Calculated properties

Y₆CO₂N₃ (C2/m, #12) by r²SCAN → Y 4d PDOS at EF (states/eV/Y atom) 0.22, C 2p PDOS at EF (states/eV/C atom) 0.072, O 2p PDOS at EF (states/eV/O atom) 0.025, N 2p PDOS at EF (states/eV/N atom) 0.036
Nb₃Fe₈Ir (P3m1, #156) by r²SCAN → Nb 4d PDOS at EF (states/eV/Nb atom) 1.57, Fe 3d PDOS at EF (states/eV/Fe atom) 0.75, Ir 5d PDOS at EF (states/eV/Ir atom) 0.67
Mg₅ZrIr₆ (Cmmm, #65) by r²SCAN → Zr 4d PDOS at EF (states/eV/Zr atom) 0.30, Ir 5d PDOS at EF (states/eV/Ir atom) 0.40
Sr2AgAuSb2 (P-6m2) by r2SCAN+rVV10 → Sr 4d PDOS at EF (states/eV/Sr atom) 0.005, Ag 4d PDOS at EF (states/eV/Ag atom) 0.004, Au 5d PDOS at EF (states/eV/Au atom) 0.007, Sb 5s PDOS at EF (states/eV/Sb atom) 0.001, Sb 5p PDOS at EF (states/eV/Sb atom) 0.026
Y₃Cu₄Zn₂ (Amm2, #38) by r²SCAN → Y 4d PDOS at EF (states/eV/Y atom) 1.05, Cu 3d PDOS at EF (states/eV/Cu atom) 0.088, Zn 3d PDOS at EF (states/eV/Zn atom) 0.009
Cr3FePd12 (P4/mmm) by r²SCAN → Cr 3d PDOS at EF (states/eV/Cr atom) 1.55, Fe 3d PDOS at EF (states/eV/Fe atom) 0.67, Pd 4d PDOS at EF (states/eV/Pd atom) 1.01
Nb₃MoRu₂ (Cmmm, #65) by r²SCAN → Nb 4d PDOS at EF (states/eV/Nb atom) 0.65, Mo 4d PDOS at EF (states/eV/Mo atom) 0.22, Ru 4d PDOS at EF (states/eV/Ru atom) 0.61
Dy₅Tl₃ (I4/mcm, #140) by r²SCAN → Dy 5d PDOS at EF (states/eV/Dy atom) 0.66, Tl 6s PDOS at EF (states/eV/Tl atom) 0.013, Tl 6p PDOS at EF (states/eV/Tl atom) 0.22
Y₅Sn₄ (Pnma, #62) by r²SCAN → Y 4d PDOS at EF (states/eV/Y atom) 0.55, Sn 5s PDOS at EF (states/eV/Sn atom) 0.019, Sn 5p PDOS at EF (states/eV/Sn atom) 0.30
Y₃Mg₉Rh₂ (Immm, #71) by r²SCAN → Y 4d PDOS at EF (states/eV/Y atom) 1.46, Rh 4d PDOS at EF (states/eV/Rh atom) 0.37
Zr₃Ni₂Si₃ (Cmcm, #63) by r²SCAN → Zr 4d PDOS at EF (states/eV/Zr atom) 0.63, Ni 3d PDOS at EF (states/eV/Ni atom) 0.42, Si 3p PDOS at EF (states/eV/Si atom) 0.16
CeAg₂Si₂ (I4/mmm, #139) by r²SCAN → Ce 5d PDOS at EF (states/eV/Ce atom) 0.39, Ce 4f PDOS at EF (states/eV/Ce atom) 0.42, Ag 4d PDOS at EF (states/eV/Ag atom) 0.042, Si 3p PDOS at EF (states/eV/Si atom) 0.20
Au₇InGe₂ (I4/mmm, #139) by r²SCAN → Au 5d PDOS at EF (states/eV/Au atom) 0.12, In 5s PDOS at EF (states/eV/In atom) 0.18, In 5p PDOS at EF (states/eV/In atom) 0.48, Ge 4s PDOS at EF (states/eV/Ge atom) 0.12, Ge 4p PDOS at EF (states/eV/Ge atom) 0.44
Ti2Co (Cmcm) by r²SCAN → Ti 3d PDOS at EF (states/eV/Ti atom) 0.90, Co 3d PDOS at EF (states/eV/Co atom) 0.29
Ta₄Fe₃ (P6/mmm, #191) by r²SCAN → Ta 5d PDOS at EF (states/eV/Ta atom) 0.67, Fe 3d PDOS at EF (states/eV/Fe atom) 0.57
YSc2In3 (P4/mmm) by r²SCAN → Y 4d PDOS at EF (states/eV/Y atom) 0.35, Sc 3d PDOS at EF (states/eV/Sc atom) 0.63, In 5s PDOS at EF (states/eV/In atom) 0.056, In 5p PDOS at EF (states/eV/In atom) 0.15
Sr3Ga2Sn4 (C2/m) by r²SCAN → Sr 4d PDOS at EF (states/eV/Sr atom) 0.085, Ga 4s PDOS at EF (states/eV/Ga atom) 0.040, Ga 4p PDOS at EF (states/eV/Ga atom) 0.069, Sn 5s PDOS at EF (states/eV/Sn atom) 0.014, Sn 5p PDOS at EF (states/eV/Sn atom) 0.11
Fe4Pd5Ag (P4/mmm) by r²SCAN → Fe 3d PDOS at EF (states/eV/Fe atom) 0.94, Pd 4d PDOS at EF (states/eV/Pd atom) 0.25, Ag 4d PDOS at EF (states/eV/Ag atom) 0.076
Sc6Zn23Ge (Fm-3m) by r²SCAN → Sc 3d PDOS at EF (states/eV/Sc atom) 0.81, Zn 3d PDOS at EF (states/eV/Zn atom) 0.008, Ge 4s PDOS at EF (states/eV/Ge atom) 0.005, Ge 4p PDOS at EF (states/eV/Ge atom) 0.12
CrMnP (P6̄2m, #189) by r²SCAN → Cr 3d PDOS at EF (states/eV/Cr atom) 0.35, Mn 3d PDOS at EF (states/eV/Mn atom) 0.46, P 3p PDOS at EF (states/eV/P atom) 0.11
Mg₂NiAu (P4/mmm, #123) by r²SCAN → Ni 3d PDOS at EF (states/eV/Ni atom) 0.63, Au 5d PDOS at EF (states/eV/Au atom) 0.049
Zr2TaCu6 (P6/mmm) by r²SCAN → Zr 4d PDOS at EF (states/eV/Zr atom) 0.81, Ta 5d PDOS at EF (states/eV/Ta atom) 0.81, Cu 3d PDOS at EF (states/eV/Cu atom) 0.076
Y₂Bi₂O₇ (Fd3̄m, #227) by r²SCAN → Y 4d PDOS at EF (states/eV/Y atom) 0.10, Bi 6s PDOS at EF (states/eV/Bi atom) 0.82, Bi 6p PDOS at EF (states/eV/Bi atom) 0.037, O 2p PDOS at EF (states/eV/O atom) 0.56
Sc₂VFe₃ (P6₃/mmc, #194) by r²SCAN → Sc 3d PDOS at EF (states/eV/Sc atom) 0.55, V 3d PDOS at EF (states/eV/V atom) 0.94, Fe 3d PDOS at EF (states/eV/Fe atom) 0.49
PuGa₂ (P6/mmm, #191) by r²SCAN → Pu 6d PDOS at EF (states/eV/Pu atom) 0.32, Pu 5f PDOS at EF (states/eV/Pu atom) 1.56, Ga 4s PDOS at EF (states/eV/Ga atom) 0.022, Ga 4p PDOS at EF (states/eV/Ga atom) 0.15
Fe₃Se₈ (R3̄, #148) by r²SCAN → Fe 3d PDOS at EF (states/eV/Fe atom) 0.66, Se 4p PDOS at EF (states/eV/Se atom) 0.22
Mg₅Pd₆Au (Immm, #71) by r²SCAN → Pd 4d PDOS at EF (states/eV/Pd atom) 0.081, Au 5d PDOS at EF (states/eV/Au atom) 0.060
ScAl2 (Cmmm) by r²SCAN → Sc 3d PDOS at EF (states/eV/Sc atom) 0.74, Al 3p PDOS at EF (states/eV/Al atom) 0.24
Ti₂Ni₄Cu₃ (P3̄m1, #164) by r²SCAN → Ti 3d PDOS at EF (states/eV/Ti atom) 0.72, Ni 3d PDOS at EF (states/eV/Ni atom) 0.36, Cu 3d PDOS at EF (states/eV/Cu atom) 0.086
PtSi₂ (Pnnm, #58) by r²SCAN → Pt 5d PDOS at EF (states/eV/Pt atom) 0.29, Si 3p PDOS at EF (states/eV/Si atom) 0.29
La₂Pd₂Ge (Immm, #71) by r²SCAN → La 5d PDOS at EF (states/eV/La atom) 0.32, La 4f PDOS at EF (states/eV/La atom) 0.046, Pd 4d PDOS at EF (states/eV/Pd atom) 0.10, Ge 4s PDOS at EF (states/eV/Ge atom) 0.026, Ge 4p PDOS at EF (states/eV/Ge atom) 0.20
YbCu₂ (Imma, #74) by r²SCAN → Yb 5d PDOS at EF (states/eV/Yb atom) 0.46, Yb 4f PDOS at EF (states/eV/Yb atom) 0.74, Cu 3d PDOS at EF (states/eV/Cu atom) 0.058